Calculated properties

| formula | space group | method | result |
|---|---|---|---|
| AsNaO₅Pd | C2/c, no. 15 | r²SCAN | magnetic polarization J 0.002 T; spin polarisation at the Fermi level -61 % |
| orthorhombic AlGaN₂(110) [wurtzite (10-10)] covered by hexagonal Hf(10-10), fit 2 | - | r²SCAN+rVV10 | shortest interatomic distance across the interface 2.03 Å; interface dipole Δ -0.217 eV |